Calculated properties

| compound | symmetry | theory | result |
|---|---|---|---|
| LuY7O12 | I212121 | DFT-r2SCAN | mh* (∥ a) 2.3 m_e; hole effective mass along the b axis 7.9 m_e; c-axis hole mass mh,c 9.1 m_e |
| ZnNiMnF6 | P-31c | r2SCAN+U | basal-plane hole effective mass 5.3 m_e; c-axis hole mass mh,c 3.7 m_e |
| KGdSeS | R3m | r2SCAN+rVV10 | basal-plane hole effective mass 0.65 m_e; c-axis hole mass mh,c 3.8 m_e |
| TlCuMnSe2 | I-4m2 | DFT-r2SCAN | basal-plane hole effective mass 0.68 m_e |
| BiCoO(PO4) | P21/c | r2SCAN+U | hole effective mass at 2 degrees from the direction perpendicular to the bc plane 9.6 m_e; hole effective mass along the b axis 13 m_e; hole effective mass mh* at 2° from [001] 17 m_e |
| Ba2ThO4 | Pbam | DFT-r2SCAN | mh* (∥ a) 4.7 m_e; c-axis hole mass mh,c 7.7 m_e; hole effective mass along the b axis 8.2 m_e |
| Ca3AlN3 | P21/c | DFT-r2SCAN | hole effective mass at 41 degrees from the direction perpendicular to the bc plane 3.9 m_e; hole effective mass mh* at 41° from [001] 5.1 m_e; hole effective mass along the b axis 7.4 m_e |
| YAlS3 | R-3 | DFT-r2SCAN | basal-plane hole effective mass 1.7 m_e; c-axis hole mass mh,c 0.51 m_e |
| Tl2PdI2Cl2 | Pmm2 | r2SCAN+rVV10 | mh* (∥ a) 0.48 m_e; hole effective mass along the b axis 0.80 m_e; c-axis hole mass mh,c 0.82 m_e |
| CuC4N2H4Cl2 | C2/m | r2SCAN+rVV10 | effective hole mass along a direction tilted 9° from the normal to the a–b plane 3.8 m_e; hole effective mass mh* at 9° from [100] 5.4 m_e; hole effective mass along the b axis 12 m_e |
| Pr2H2I3Br | P3m1 | r2SCAN+rVV10 | basal-plane hole effective mass 1.4 m_e; c-axis hole mass mh,c 2.0 m_e |
| K2FeCl2F2 | C2/m | r2SCAN+U | hole effective mass along the b axis 9.5 m_e |